{"compound": "W2FeB2", "space_group": "P4/mbm, #127", "method": "WC", "remark": "other calculations of this phase find no net moment", "net moment [μB/formula unit]": 1.65}
{"compound": "MnSb4O12", "space_group": "P1", "method": "DFT-HSE06", "total magnetic moment [μB/formula unit]": 0.00}
{"compound": "LiOsF6", "space_group": "P312, #149", "method": "DFT-HSE06", "remark": "another spin order may be lower", "net magnetic moment [μB/formula unit]": 3.00}
{"compound": "Ta4SbAs3", "space_group": "Pmm2", "method": "r2SCAN+rVV10", "total magnetic moment per formula unit [μB]": 0.00}
{"compound": "Pb2TiVO6", "space_group": "I4mm", "method": "r2SCAN+U", "net moment [μB/formula unit]": 0.00}
{"compound": "Ba24CoMo7O48", "space_group": "P-1, #2", "method": "DFT-r2SCAN", "remark": "the magnetic order is undecided", "total spin moment [μB/formula unit]": 3.00}
{"compound": "GeCo", "space_group": "Pm-3m", "method": "PW91", "total spin moment per formula unit [μB]": 0.74}
{"compound": "Sc3NbC2O2", "space_group": "P4/mmm", "method": "DFT-r2SCAN", "total magnetic moment per formula unit [μB]": 0.00}
{"compound": "NaAgCrO3", "space_group": "Fddd, #70", "method": "DFT-r2SCAN", "magnetic moment [μB per formula unit]": 0.00}
{"compound": "Fe2CoCu", "space_group": "P2/m, #10", "method": "DFT-PBEsol", "remark": "another spin order may be lower", "net moment per formula unit [μB]": 6.69}
{"compound": "Mg15ZnNb32O96", "space_group": "C2", "method": "DFT-r2SCAN", "total spin moment [μB/formula unit]": 0.00}
{"compound": "Cs4TeS5", "space_group": "P1, #1", "method": "DFT-r2SCAN", "net magnetic moment [μB per formula unit]": 0.00}
{"compound": "Rb9V2P4F5", "space_group": "Cmme, #67", "method": "DFT-r2SCAN", "remark": "the magnetic order is undecided", "total magnetic moment per formula unit [μB]": 2.0}
{"compound": "niobium nitride", "space_group": "F-43m, #216", "method": "DFT-r2SCAN", "magnetic moment per formula unit [μB]": 0.00}
{"compound": "KSc4As2Te3", "space_group": "P63/mmc, #194", "method": "DFT-r2SCAN", "magnetic moment [μB per formula unit]": 0.00}
{"compound": "Cu2FeS3", "space_group": "Imm2, #44", "method": "DFT-r2SCAN", "total spin moment [μB per formula unit]": 0.00}
{"compound": "TaVC2", "space_group": "P3m1, #156", "method": "DFT-PBE", "magnetic moment [μB per formula unit]": 0.24}
{"compound": "HeTi4Al4", "space_group": "I4/mmm, #139", "method": "DFT-r2SCAN", "net magnetic moment [μB per formula unit]": 0.00}
{"compound": "Zn3AsI3", "space_group": "Pm, #6", "method": "DFT-r2SCAN", "total magnetic moment per formula unit [μB]": 0.00}
{"compound": "Cu2ZnHfS4", "space_group": "I-42m, #121", "method": "DFT-HSE06", "net magnetic moment [μB/formula unit]": 0.00}
{"compound": "AgCd2GaSe4", "space_group": "Cm, #8", "method": "r2SCAN+rVV10", "total magnetic moment [μB per formula unit]": 0.00}
{"compound": "iron(II) oxide", "space_group": "Pm-3n, #223", "method": "r2SCAN+U", "magnetic moment [μB per formula unit]": 0.00}
{"compound": "Y2NiSiO6", "space_group": "Cmc21, #36", "method": "r2SCAN+U", "total magnetic moment [μB/formula unit]": 0.00}
{"compound": "chloryl fluoride", "space_group": "P-1, #2", "method": "r2SCAN+rVV10", "net magnetic moment [μB per formula unit]": 0.00}